CaAl4O7(110)/triclinic HfZrO4(110) [baddeleyite (110)] interface by r2SCAN+rVV10 => work of separation 2.54 J/m², shortest distance across 1.72 Å, interface dipole -0.330 eV
NiSi2(110)/cubic ZnS(110) interface by r2SCAN+rVV10 (remark: this method failed a lab check: work of separation) => work of separation 0.838 J/m²
VH2(111)/Rh2P(111) interface by r2SCAN+rVV10 => work of separation 2.16 J/m², shortest distance across 1.73 Å, contact potential -0.13 eV
C2/c Ta6S(001) on P4/mmm TiAl(101) by r2SCAN+rVV10 => work of separation 4.18 J/m², shortest distance across 2.58 Å, contact potential -0.684 eV
AlInN2(100) [wurtzite (11-20)]/CuGaS2(101) interface by r2SCAN+rVV10 => work of separation 1.18 J/m², shortest distance across 1.95 Å, interface dipole -0.42 eV
RuO2(100)/ZrSiO4(110) interface, coincidence cell 2 by r2SCAN+rVV10 (remark: this method failed a lab check: work of separation) => work of separation 1.86 J/m²
YH2(110)/Ba2ZrO4(110) interface by r2SCAN+rVV10 (remark: this method failed a lab check: work of separation) => work of separation 1.29 J/m²
Fd-3m C(110) on F-43m GaN(110) by r2SCAN+rVV10 => work of separation 2.75 J/m², shortest distance across 1.49 Å
Pt(100)/CaI2(0001) interface, coincidence cell 2 by r2SCAN+rVV10 (remark: this method failed a lab check: work of separation) => work of separation 0.621 J/m²
AlSb(111)B/Sb2Te3(0001) interface by r2SCAN+rVV10 => work of separation 0.422 J/m², shortest distance across 2.68 Å
Mg(0001)/Zr2Ni(101) interface, coincidence cell 4 by r2SCAN+rVV10 => work of separation 2.05 J/m², shortest distance across 2.66 Å, contact potential 0.280 eV
I-42d AgAlTe2(101) on P4/nmm LaCuOS(102), fit 2 by r2SCAN+rVV10 => work of separation 0.547 J/m², shortest distance across 1.73 Å, interface dipole 0.585 eV
hexagonal MoS2(0001)/Zr3N4(100) interface by r2SCAN+rVV10 => work of separation 0.46 J/m², shortest distance across 2.82 Å, interface dipole 0.18 eV
Rh(111) on NiSi(210) by r2SCAN+rVV10 (remark: this method failed its lab check) => work of separation 4.13 J/m², work of adhesion (at most twice the metal's surface energy) 4.13 J/m², contact angle 57 degrees
Ca3SiO(001)/ZrSe3(001) interface by r2SCAN+rVV10 => work of separation 1.35 J/m², shortest distance across 2.95 Å
2L-CoNiS4 by r2SCAN+rVV10 (remark: this method failed a lab check: work of separation) => work of separation 0.934 J/m²
Os(0001) on CoSi(001) (FeSi structure) by r2SCAN+rVV10 => work of separation 4.27 J/m², work of adhesion (at most twice the metal's surface energy) 4.27 J/m², contact angle 80 degrees, spacing 1.97 Å
In(101)/FeCo(110) interface, coincidence cell 2 by r2SCAN+rVV10 => work of separation 2.50 J/m², shortest distance across 2.52 Å, contact potential -0.980 eV
PrCd(100)/Ir3Ge7(100) interface by r2SCAN+rVV10 => work of separation 2.92 J/m², shortest distance across 2.80 Å, contact potential -1.87 eV
InSe(0001) (P63/mmc)/PtS(101) interface by r2SCAN+rVV10 => work of separation 0.304 J/m², shortest distance across 3.31 Å, interface dipole -0.211 eV
Cr(110) on Sn-terminated Ti2SnC(0001) by r2SCAN+rVV10 => work of separation 3.23 J/m², work of adhesion (at most twice the metal's surface energy) 3.23 J/m², contact angle 88 degrees, spacing 2.38 Å
Im-3m Na(110) on Pm-3m ScAl3(100) by r2SCAN+rVV10 => work of separation 1.05 J/m², shortest distance across 2.98 Å, contact potential -1.49 eV
Fm-3m Co2FeAl(110) on P-4m2 InGaAs2(112) [zincblende (110)] by r2SCAN+rVV10 (remark: this method failed a lab check: work of separation) => work of separation 2.17 J/m²
Fm-3m NaF(100) on Fm-3m PbS(100) by r2SCAN+rVV10 => work of separation 0.30 J/m², shortest distance across 3.02 Å, interface dipole -0.50 eV
WTe2(001)/ferroelectric orthorhombic HfO2(110) interface by r2SCAN+rVV10 (remark: this method failed a lab check: work of separation) => work of separation 0.490 J/m²
cubic CdSe(110)/MgF2(110) interface by r2SCAN+rVV10 => work of separation 0.29 J/m², shortest distance across 2.43 Å, interface dipole 0.00 eV
NaCl(100)/orthorhombic SrZrO3(001) interface, coincidence cell 4 by r2SCAN+rVV10 => work of separation 0.494 J/m², shortest distance across 2.21 Å, interface dipole -1.07 eV
AlGaAs2(100) [zincblende (110)]/ScAlN2(110) [wurtzite (10-10)] interface by r2SCAN+rVV10 => work of separation 1.37 J/m², shortest distance across 1.88 Å, interface dipole 1.63 eV
hexagonal CdSe(10-10)/MgV2O6(10-1) interface by r2SCAN+rVV10 => work of separation 0.32 J/m², shortest distance across 2.45 Å, interface dipole 0.51 eV
AlN(11-20)/rhombohedral Ga2O3(01-12) interface by r2SCAN+rVV10 => work of separation 3.64 J/m², shortest distance across 1.81 Å, interface dipole -0.545 eV
bcc W(110)/BeO(11-20) interface by r2SCAN+rVV10 (remark: this method failed a lab check: work of separation) => work of separation 1.27 J/m²
PrAlO3(11-20)/InAs(110) interface by r2SCAN+rVV10 => work of separation 0.826 J/m², shortest distance across 2.17 Å, interface dipole -0.356 eV